| Crystal | Symmetry | System | Functional | Remark | Result |
|---|---|---|---|---|---|
| GeNb₂Ti | Cmcm, No. 63 | - | r²SCAN | - | reflectivity at 450 nm 51 %; reflectivity at 550 nm 55 %; reflectivity at 633 nm 59 %; reflectivity at 650 nm 60 % |
| AsCsMg₄P₂ | P4/mmm, No. 123 | - | r2SCAN+rVV10 | - | Cs 5p orbital occupancy per atom 6.0; band center ε_5p − E_VBM of occupied Cs states -8.29 eV; As 4s orbital occupancy per atom 1.8; band center ε_4s − E_VBM of occupied As states -10.52 eV; As 4p orbital occupancy per atom 5.1; band center ε_4p − E_VBM of occupied As states -2.47 eV |
| V5Ga2C3 | R-3m | (01-12) surface, ending in Ga over V, V, C and VC | r²SCAN | - | surface energy σ 2.05 J/m² |
| CsCaZnF6 | C2/m | - | r²SCAN | - | mean atomic volume 16.4 Å3/atom |
| Ru₂Ta₃V | Cmmm, No. 65 | - | r²SCAN | - | elastic constant C11 377 GPa; elastic constant C12 215 GPa; elastic constant C13 169 GPa; elastic constant C22 384 GPa; elastic constant C23 165 GPa; elastic constant C33 424 GPa |
| H₄MgRb₂ | Pnma, No. 62 | positive charge carriers (holes) | HSE06 + spin-orbit coupling | - | absolute Seebeck coefficient S(T = 600 K) at doping level N = 1e+18 cm⁻³ 727 μV/K; absolute Seebeck coefficient S(T = 600 K) at doping level N = 1e+19 cm⁻³ 528 μV/K; absolute Seebeck coefficient S(T = 600 K) at doping level N = 1e+20 cm⁻³ 331 μV/K; absolute Seebeck coefficient S(T = 600 K) at doping level N = 1e+21 cm⁻³ 138 μV/K |
| AgAl₄Na₂Pd₃ | P4̄m2, No. 115 | - | r²SCAN | - | mass density 5.125 g/cm³; avg. NN distance rNN 2.640 Å; lattice constant a 4.315 Å; c 10.11 Å; mean distance d_avg of the 18 nearest atoms from the Na site 3.364 Å |
| BiO₆SbSn | P312, No. 149 | - | r²SCAN | - | Sb–O nearest-neighbor distance 1.99 Å; Sn–O nearest-neighbor distance 2.07 Å; Bi–O nearest-neighbor distance 2.40 Å |
| Pm-3m NdZn(110) on Pm-3n Nb3Ge(110) | - | - | r2SCAN+rVV10 | - | work of separation (WoS) 3.02 J/m²; shortest nearest-neighbour distance across the interface 2.72 Å; interfacial contact potential -0.20 eV |
| NiTe | R3m | on the lattice of PdTe | GGA-PBEsol | - | lowest zone-center optical phonon frequency (negative if imaginary) 68.79 1/cm |
| CaMgSe2 | R-3m | at 300 K | r²SCAN | - | median heat-carrier MFP 14 nm; median group velocity vg of the heat carriers 2.5 km s⁻¹; median phonon lifetime (heat-carrying modes) 6.5 ps |
| Cr₂MnO₈Ta | Cmmm, No. 65 | - | r²SCAN | not the ground state | calculated energy gap 0.00 eV |